Simulation summary

When F6 K1 Ru1 Tl1 (F-43m) is calculated with GGA-PBEsol, the unit cell volume is 592.8 Å³ and the number of formula units Z is 4. We ran r²SCAN on Co3Pd (I4/mmm) and found that its unit cell volume is 96.24 Å³ and its number of formula units Z is 2. We ran r²SCAN on CoRh (Pnma) and found that its unit cell volume is 100.7 Å³ and its number of formula units Z is 4. We ran HSE06 on Ni3PdSi8 (Pm-3m) and found that its unit cell volume (12 atoms) is 165.0 Å³. We ran r2SCAN+U+rVV10 on Tl2CdFeCl6 (P4mm) and found that its unit cell volume (Z = 1) is 254.8 Å³ and its volume per atom is 25.48 Å³. When B2 Ca3 Pd1 Pt6 (R-3m) is calculated with r²SCAN, the unit cell volume (hexagonal axes, 36 atoms) is 594.0 Å³. When Al2 N5 Sc2 Y1 (R-3m) is calculated with PET-MAD-S 1.6 (machine-learned potential), the unit cell volume (hexagonal axes) is 321.0 Å³ and the number of formula units Z is 3. When In18 Mo2 O36 Ti1 (P1) is calculated with r²SCAN, the unit cell volume (Z = 1) is 702.8 Å³. When Ag1 Pt1 Sr2 (R3m) is calculated with HSE06, the unit cell volume (hexagonal axes, 12 atoms) is 426.1 Å³. We ran PET-OMat-S (machine-learned potential) on Ga4Sb3As (P-43m) and found that its unit cell volume is 227.2 Å³ and its number of atoms in the cell is 8. When Mg2CdZnSe4 (Pmm2) is calculated with vdW-DF3-opt1, the unit cell volume is 205.7 Å³ and the number of formula units Z is 1. When InGaAlN3 (P3m1) is calculated with GGA-PBEsol, the unit cell volume (6 atoms) is 74.34 Å³. We ran r2SCAN+rVV10 on La1 Se2 Tl1 (P63/mmc) and found that its unit cell volume is 254.0 Å³ and its number of atoms in the cell is 8. We ran r2SCAN+rVV10 on VOF (vanadium(III) oxyfluoride) (Pmmn) and found that its unit cell volume (6 atoms) is 64.26 Å³ and its volume per atom is 10.71 Å³. We ran r²SCAN on Ag2 Br1 H6 I1 N2 (Pm) and found that its unit cell volume is 183.8 Å³, its number of atoms in the cell is 12 and its volume per atom is 15.32 Å³. When Co1 O4 Ta1 (I41md) is calculated with r²SCAN, the unit cell volume (Z = 4) is 245.5 Å³. When Sc3AsTe3 (P21/m) is calculated with SevenNet-0 (machine-learned potential), the unit cell volume is 378.3 Å³, the number of formula units Z is 2 and the volume per atom is 27.02 Å³. We ran GGA-PBE on Fe1 Pt1 (R-3m) and found that its unit cell volume (hexagonal axes, 6 atoms) is 84.70 Å³. We ran GGA-PBEsol on B1 lanthanum monosulfide and found that its unit cell volume (Z = 4) is 195.4 Å³ and its volume per atom is 24.42 Å³. We ran r2SCAN+rVV10 on Mg3 P4 Y2 (R-3m) and found that its unit cell volume (hexagonal axes) is 567.8 Å³, its number of atoms in the cell is 27 and its volume per atom is 21.03 Å³. We ran GGA-PBEsol on Ca2GeO4 (calcium orthogermanate) (Ama2) and found that its unit cell volume (Z = 4) is 369.9 Å³. We ran SCAN on Cr2 Mo1 O12 Sr4 W1 (I4/mmm) (remark: not the ground state; doubtful) and found that its unit cell volume is 485.7 Å³, its number of atoms in the cell is 40 and its volume per atom is 12.14 Å³. We ran MACE-MPA-0 (machine-learned potential) on Al8 Mo1 Ti3 (Amm2) and found that its unit cell volume (Z = 2) is 374.0 Å³ and its volume per atom is 15.58 Å³. When Ca2 Cu2 Zn1 (Immm) is calculated with HSE06, the unit cell volume is 217.9 Å³ and the number of atoms in the cell is 10.